Simulation summary

| Crystal | Space group | Functional | Result |
|---|---|---|---|
| SrAuGa | P63/mmc | DFT (r2SCAN) | unit cell volume 151.5 Å³; number of formula units Z 2; volume per atom 25.25 Å³ |
| molybdenum tungsten oxide Mo3WO8 | P-6m2 | PET-OMAD-S+D3(BJ) (machine-learned potential) | volume of the conventional unit cell 134.3 Å³; number of formula units Z 1 |
| scandium iridium telluride ScIrTe | F-43m | DFT (PBE) | cell volume V (12 atoms) 255.0 Å³; volume per atom 21.25 Å³ |
| lead tin oxide Pb3SnO | Pm-3m | DFT (PBEsol) | cell volume V (5 atoms) 125.0 Å³ |
| Sr2Co2O5 | P1 | r²SCAN+U | unit cell volume (Z = 2) 236.5 Å³ |
| Hf-Zr-Mn-Sn compound Hf3Zr3MnSn2 | P-62m | DFT (r2SCAN) | volume of the unit cell 194.8 Å³; number of formula units Z 1 |
| Mg-Rh-Au compound Mg4RhAu | P4/mmm | WC | unit-cell volume (Z = 1) 106.3 Å³ |
| In2Al2BP5 | Cm | hybrid DFT (HSE06) | unit cell volume (20 atoms) 403.9 Å³; volume per atom 20.20 Å³ |
| holmium rhodium iridium silicide HoRhIrSi2 | P4/nmm | DFT (r2SCAN) | conventional cell volume 161.6 Å³; number of formula units Z 2 |
| Se3TeWZr | P3m1 | PBE+D3(BJ) | unit cell volume 135.9 Å³; number of formula units Z 1 |
| MgO12P3TiV | Cc | r²SCAN+U | conventional cell volume (Z = 4) 866.2 Å³ |
| cesium potassium mercury oxide CsKHgO2 | I4mm | DFT (r2SCAN) | cell volume (10 atoms) 253.4 Å³; volume per atom 25.34 Å³ |